Computed values

Th₂Re₂Si₂C in C2/m, CB electrons / HSE06 + spin-orbit coupling / Seebeck coefficient at 600 K (doping 1e+18 per cm³) -17 μV/K / Seebeck coefficient at 600 K (doping 1e+19 per cm³) -18 μV/K / Seebeck coefficient at 600 K (doping 1e+20 per cm³) -23 μV/K / Seebeck coefficient at 600 K (doping 1e+21 per cm³) -45 μV/K
titanium triselenide (TiSe₃) in P2₁/m, hole-type charge carriers / HSE06 + spin-orbit coupling / Seebeck coefficient at 600 K (doping 1e+19 per cm³) 347 μV/K / Seebeck coefficient at 600 K (doping 1e+20 per cm³) 190 μV/K / Seebeck coefficient at 600 K (doping 1e+21 per cm³) 75 μV/K
Rb3TiF7 in P4/mbm, electrons / HSE06 + spin-orbit coupling (remark: The electrons are so heavy that they may hop rather than move in bands, which the calculation assumes) / Seebeck coefficient at 600 K (doping 1e+18 per cm³) -883 μV/K / Seebeck coefficient at 600 K (doping 1e+19 per cm³) -684 μV/K / Seebeck coefficient at 600 K (doping 1e+20 per cm³) -486 μV/K / Seebeck coefficient at 600 K (doping 1e+21 per cm³) -286 μV/K
Cu₂ZrTeSe₂ in C2/m, CB electrons / HSE06 + spin-orbit coupling / Seebeck coefficient at 600 K (doping 1e+18 per cm³) -484 μV/K / Seebeck coefficient at 600 K (doping 1e+19 per cm³) -373 μV/K / Seebeck coefficient at 600 K (doping 1e+20 per cm³) -188 μV/K / Seebeck coefficient at 600 K (doping 1e+21 per cm³) -35 μV/K
Ca₂BiGaO₆ in P2₁/c, CB electrons / HSE06 + spin-orbit coupling / Seebeck coefficient at 600 K (doping 1e+18 per cm³) -501 μV/K / Seebeck coefficient at 600 K (doping 1e+19 per cm³) -305 μV/K / Seebeck coefficient at 600 K (doping 1e+20 per cm³) -131 μV/K
CuGaTeSe in R3m, holes / r2SCAN + spin-orbit coupling (remark: The undoped crystal's own electrons and holes change the coefficient by 10 μV/K or more up to 10²⁰ per cm³ at 300 K, up to 10²¹ at 600 K and up to 10²¹ at 900 K, and the second set's often at heavier doping and lower temperature too. Those values, of which some even have their sign reversed, hang on the overlap, and on giving electrons and holes the same relaxation time. r2SCAN can close a real gap. HSE06 gives these bands no gap) / Seebeck coefficient at 600 K (doping 1e+18 per cm³) -59 μV/K / Seebeck coefficient at 600 K (doping 1e+19 per cm³) -59 μV/K / Seebeck coefficient at 600 K (doping 1e+20 per cm³) -53 μV/K / Seebeck coefficient at 600 K (doping 1e+21 per cm³) 20 μV/K
SrAl2Ge2 in P-3m1, electrons / HSE06 + spin-orbit coupling / Seebeck coefficient at 600 K (doping 1e+18 per cm³) -83 μV/K / Seebeck coefficient at 600 K (doping 1e+19 per cm³) -92 μV/K / Seebeck coefficient at 600 K (doping 1e+20 per cm³) -128 μV/K / Seebeck coefficient at 600 K (doping 1e+21 per cm³) -57 μV/K
KPb₂Br₅ in I4/mcm, hole-type charge carriers / HSE06 + spin-orbit coupling / Seebeck coefficient at 600 K (doping 1e+18 per cm³) 766 μV/K / Seebeck coefficient at 600 K (doping 1e+19 per cm³) 568 μV/K / Seebeck coefficient at 600 K (doping 1e+20 per cm³) 370 μV/K / Seebeck coefficient at 600 K (doping 1e+21 per cm³) 171 μV/K
RhNb₃(PO₄)₆ in R3, CB electrons / r2SCAN + spin-orbit coupling (remark: The electrons are so heavy that they may hop rather than move in bands, which the calculation assumes) / Seebeck coefficient at 600 K (doping 1e+18 per cm³) -769 μV/K / Seebeck coefficient at 600 K (doping 1e+19 per cm³) -570 μV/K / Seebeck coefficient at 600 K (doping 1e+20 per cm³) -372 μV/K / Seebeck coefficient at 600 K (doping 1e+21 per cm³) -171 μV/K
Sr₂ZnS₃ in Pnma, hole-type charge carriers / r2SCAN + spin-orbit coupling / Seebeck coefficient at 600 K (doping 1e+18 per cm³) 671 μV/K / Seebeck coefficient at 600 K (doping 1e+19 per cm³) 473 μV/K / Seebeck coefficient at 600 K (doping 1e+20 per cm³) 279 μV/K / Seebeck coefficient at 600 K (doping 1e+21 per cm³) 103 μV/K
ZnSnAsP in I2₁2₁2₁, hole-type charge carriers / r2SCAN + spin-orbit coupling (remark: The undoped crystal's own electrons and holes change the coefficient by 10 μV/K or more up to 10¹⁸ per cm³ at 900 K, and the second set's often at heavier doping and lower temperature too. Those values hang on the gap, and on giving electrons and holes the same relaxation time. r2SCAN usually makes a gap too narrow. HSE06 gives these bands a gap of 1.13 eV) / Seebeck coefficient at 600 K (doping 1e+18 per cm³) 577 μV/K / Seebeck coefficient at 600 K (doping 1e+19 per cm³) 382 μV/K / Seebeck coefficient at 600 K (doping 1e+20 per cm³) 205 μV/K / Seebeck coefficient at 600 K (doping 1e+21 per cm³) 79 μV/K
Ba₂ZnO₃ in C2/c, CB electrons / r2SCAN + spin-orbit coupling / Seebeck coefficient at 600 K (doping 1e+18 per cm³) -472 μV/K / Seebeck coefficient at 600 K (doping 1e+19 per cm³) -277 μV/K / Seebeck coefficient at 600 K (doping 1e+20 per cm³) -110 μV/K
cubic cesium tin tribromide, CB electrons / r2SCAN + spin-orbit coupling (remark: The undoped crystal's own electrons and holes change the coefficient by 10 μV/K or more up to 10¹⁸ per cm³ at 600 K and up to 10¹⁹ at 900 K, and the second set's often at heavier doping and lower temperature too. Those values, of which some even have their sign reversed, hang on the gap, and on giving electrons and holes the same relaxation time. r2SCAN usually makes a gap too narrow. HSE06 gives these bands a gap of 0.34 eV) / Seebeck coefficient at 600 K (doping 1e+18 per cm³) -143 μV/K / Seebeck coefficient at 600 K (doping 1e+19 per cm³) -201 μV/K / Seebeck coefficient at 600 K (doping 1e+20 per cm³) -110 μV/K
Sr₂ScTaS₆ in P2₁/c, CB electrons / HSE06 + spin-orbit coupling / Seebeck coefficient at 600 K (doping 1e+18 per cm³) -650 μV/K / Seebeck coefficient at 600 K (doping 1e+19 per cm³) -452 μV/K / Seebeck coefficient at 600 K (doping 1e+20 per cm³) -260 μV/K / Seebeck coefficient at 600 K (doping 1e+21 per cm³) -88 μV/K
potassium tetrafluorobromate(III) (KBrF₄) in I4/mcm, CB electrons / r2SCAN + spin-orbit coupling / Seebeck coefficient at 600 K (doping 1e+18 per cm³) -640 μV/K / Seebeck coefficient at 600 K (doping 1e+19 per cm³) -443 μV/K / Seebeck coefficient at 600 K (doping 1e+20 per cm³) -250 μV/K / Seebeck coefficient at 600 K (doping 1e+21 per cm³) -94 μV/K
Ga8BiAs7 in F-43m, electrons / r2SCAN + spin-orbit coupling (remark: The undoped crystal's own electrons and holes change the coefficient by 10 μV/K or more up to 10¹⁸ per cm³ at 300 K, up to 10¹⁸ at 600 K and up to 10¹⁹ at 900 K, and the second set's often at heavier doping and lower temperature too. Those values hang on the gap, and on giving electrons and holes the same relaxation time. r2SCAN can close a real gap) / Seebeck coefficient at 600 K (doping 1e+18 per cm³) -76 μV/K / Seebeck coefficient at 600 K (doping 1e+19 per cm³) -87 μV/K
La₂MgGeO₆ in R3̄, hole-type charge carriers / HSE06 + spin-orbit coupling / Seebeck coefficient at 600 K (doping 1e+18 per cm³) 829 μV/K / Seebeck coefficient at 600 K (doping 1e+19 per cm³) 631 μV/K / Seebeck coefficient at 600 K (doping 1e+20 per cm³) 432 μV/K / Seebeck coefficient at 600 K (doping 1e+21 per cm³) 234 μV/K
Cu3SbSe4 in I-42m, holes / HSE06 + spin-orbit coupling / Seebeck coefficient at 600 K (doping 1e+18 per cm³) 3 μV/K / Seebeck coefficient at 600 K (doping 1e+19 per cm³) 8 μV/K / Seebeck coefficient at 600 K (doping 1e+20 per cm³) 60 μV/K / Seebeck coefficient at 600 K (doping 1e+21 per cm³) 85 μV/K
Sb₂AsS₂ in C2/m, hole-type charge carriers / r2SCAN + spin-orbit coupling (remark: The undoped crystal's own electrons and holes change the coefficient by 10 μV/K or more up to 10¹⁸ per cm³ at 600 K and up to 10¹⁹ at 900 K, and the second set's often at heavier doping and lower temperature too. Those values, of which some even have their sign reversed, hang on the gap, and on giving electrons and holes the same relaxation time. r2SCAN usually makes a gap too narrow. HSE06 gives these bands a gap of 0.59 eV) / Seebeck coefficient at 600 K (doping 1e+18 per cm³) 126 μV/K / Seebeck coefficient at 600 K (doping 1e+19 per cm³) 264 μV/K / Seebeck coefficient at 600 K (doping 1e+20 per cm³) 113 μV/K
YRh3Si2 in Imma, electrons / r2SCAN + spin-orbit coupling (remark: The undoped crystal's own electrons and holes change the coefficient by 10 μV/K or more up to 10²¹ per cm³ at 300 K, up to 10²¹ at 600 K and up to 10²¹ at 900 K, and the second set's often at heavier doping and lower temperature too. Those values, of which some even have their sign reversed, hang on the overlap, and on giving electrons and holes the same relaxation time) / Seebeck coefficient at 600 K (doping 1e+18 per cm³) 14 μV/K / Seebeck coefficient at 600 K (doping 1e+19 per cm³) 14 μV/K / Seebeck coefficient at 600 K (doping 1e+20 per cm³) 13 μV/K / Seebeck coefficient at 600 K (doping 1e+21 per cm³) 3 μV/K
MgAl₂Se₄ in R3̄m, hole-type charge carriers / r2SCAN + spin-orbit coupling / Seebeck coefficient at 600 K (doping 1e+18 per cm³) 604 μV/K / Seebeck coefficient at 600 K (doping 1e+19 per cm³) 407 μV/K / Seebeck coefficient at 600 K (doping 1e+20 per cm³) 222 μV/K / Seebeck coefficient at 600 K (doping 1e+21 per cm³) 111 μV/K
sylvanite AgAuTe₄, CB electrons / r2SCAN + spin-orbit coupling (remark: The undoped crystal's own electrons and holes change the coefficient by 10 μV/K or more up to 10¹⁹ per cm³ at 300 K, up to 10²⁰ at 600 K and up to 10²⁰ at 900 K, and the second set's often at heavier doping and lower temperature too. Those values, of which some even have their sign reversed, hang on the overlap, and on giving electrons and holes the same relaxation time. r2SCAN can close a real gap. HSE06 gives these bands a gap of 0.05 eV) / Seebeck coefficient at 600 K (doping 1e+18 per cm³) -7 μV/K / Seebeck coefficient at 600 K (doping 1e+19 per cm³) -17 μV/K / Seebeck coefficient at 600 K (doping 1e+20 per cm³) -87 μV/K / Seebeck coefficient at 600 K (doping 1e+21 per cm³) -71 μV/K
Zn₃BeS₄ in I4̄2m, hole-type charge carriers / HSE06 + spin-orbit coupling / Seebeck coefficient at 600 K (doping 1e+18 per cm³) 679 μV/K / Seebeck coefficient at 600 K (doping 1e+19 per cm³) 481 μV/K / Seebeck coefficient at 600 K (doping 1e+20 per cm³) 289 μV/K / Seebeck coefficient at 600 K (doping 1e+21 per cm³) 123 μV/K
HfOSe in P2₁3, hole-type charge carriers / r2SCAN + spin-orbit coupling / Seebeck coefficient at 600 K (doping 1e+18 per cm³) 617 μV/K / Seebeck coefficient at 600 K (doping 1e+19 per cm³) 420 μV/K / Seebeck coefficient at 600 K (doping 1e+20 per cm³) 228 μV/K / Seebeck coefficient at 600 K (doping 1e+21 per cm³) 81 μV/K
SrTi₂O₅ in C2, hole-type charge carriers / r2SCAN + spin-orbit coupling / Seebeck coefficient at 600 K (doping 1e+18 per cm³) 730 μV/K / Seebeck coefficient at 600 K (doping 1e+19 per cm³) 532 μV/K / Seebeck coefficient at 600 K (doping 1e+20 per cm³) 332 μV/K / Seebeck coefficient at 600 K (doping 1e+21 per cm³) 126 μV/K
fluorite-type SrCl2 in Fm-3m, holes / r2SCAN + spin-orbit coupling / Seebeck coefficient at 600 K (doping 1e+18 per cm³) 761 μV/K / Seebeck coefficient at 600 K (doping 1e+19 per cm³) 563 μV/K / Seebeck coefficient at 600 K (doping 1e+20 per cm³) 366 μV/K / Seebeck coefficient at 600 K (doping 1e+21 per cm³) 179 μV/K
palladium dioxide (PdO₂) in Pnnm, CB electrons / r2SCAN + spin-orbit coupling (remark: The undoped crystal's own electrons and holes change the coefficient by 10 μV/K or more up to 10²⁰ per cm³ at 600 K and up to 10²⁰ at 900 K, and the second set's often at heavier doping and lower temperature too. Those values hang on the gap, and on giving electrons and holes the same relaxation time. r2SCAN usually makes a gap too narrow. HSE06 gives these bands a gap of 1.41 eV) / Seebeck coefficient at 600 K (doping 1e+18 per cm³) -65 μV/K / Seebeck coefficient at 600 K (doping 1e+19 per cm³) -249 μV/K / Seebeck coefficient at 600 K (doping 1e+20 per cm³) -390 μV/K / Seebeck coefficient at 600 K (doping 1e+21 per cm³) -212 μV/K
Ti(SeO₃)₂ in P2₁/c, hole-type charge carriers / r2SCAN + spin-orbit coupling / Seebeck coefficient at 600 K (doping 1e+18 per cm³) 834 μV/K / Seebeck coefficient at 600 K (doping 1e+19 per cm³) 635 μV/K / Seebeck coefficient at 600 K (doping 1e+20 per cm³) 437 μV/K / Seebeck coefficient at 600 K (doping 1e+21 per cm³) 241 μV/K
NbRhSi in Pnma, electrons / r2SCAN + spin-orbit coupling (remark: The undoped crystal's own electrons and holes change the coefficient by 10 μV/K or more up to 10²¹ per cm³ at 300 K, up to 10²¹ at 600 K and up to 10²¹ at 900 K, and the second set's often at heavier doping and lower temperature too. Those values, of which some even have their sign reversed, hang on the overlap, and on giving electrons and holes the same relaxation time. HSE06 gives these bands no gap) / Seebeck coefficient at 600 K (doping 1e+18 per cm³) 10 μV/K / Seebeck coefficient at 600 K (doping 1e+19 per cm³) 10 μV/K / Seebeck coefficient at 600 K (doping 1e+20 per cm³) 8 μV/K / Seebeck coefficient at 600 K (doping 1e+21 per cm³) -8 μV/K
Pt₂TeSe₃ in C2/m, CB electrons / HSE06 + spin-orbit coupling / Seebeck coefficient at 600 K (doping 1e+18 per cm³) -142 μV/K / Seebeck coefficient at 600 K (doping 1e+19 per cm³) -283 μV/K / Seebeck coefficient at 600 K (doping 1e+20 per cm³) -212 μV/K / Seebeck coefficient at 600 K (doping 1e+21 per cm³) -84 μV/K
CaC2O2N2 in R3c, electrons / r2SCAN + spin-orbit coupling / Seebeck coefficient at 600 K (doping 1e+18 per cm³) -774 μV/K / Seebeck coefficient at 600 K (doping 1e+19 per cm³) -575 μV/K / Seebeck coefficient at 600 K (doping 1e+20 per cm³) -376 μV/K / Seebeck coefficient at 600 K (doping 1e+21 per cm³) -173 μV/K
C40 molybdenum disilicide, CB electrons / r2SCAN + spin-orbit coupling (remark: The undoped crystal's own electrons and holes change the coefficient by 10 μV/K or more up to 10¹⁹ per cm³ at 300 K, up to 10²⁰ at 600 K and up to 10²⁰ at 900 K, and the second set's often at heavier doping and lower temperature too. Those values, of which some even have their sign reversed, hang on the gap, and on giving electrons and holes the same relaxation time. HSE06 gives these bands a gap of 0.54 eV) / Seebeck coefficient at 600 K (doping 1e+18 per cm³) -6 μV/K / Seebeck coefficient at 600 K (doping 1e+19 per cm³) -76 μV/K / Seebeck coefficient at 600 K (doping 1e+20 per cm³) -172 μV/K / Seebeck coefficient at 600 K (doping 1e+21 per cm³) -63 μV/K